First-principles data

Pt7Ca3Si4 in C2/m, monoclinic (compare: mixture) was studied in DFT-PBEsol, where its volume in PBEsol equals 16.60 Å³ per atom and its formation energy in PBEsol equals -0.965 eV per atom.